Computed values

We ran r²SCAN on La₂NiZn₇ (P-4m2) and found that its reflectance at 450 nm is 58 %, its reflectance at 550 nm is 57 %, its reflectance at 633 nm is 60 % and its reflectance at 650 nm is 61 %.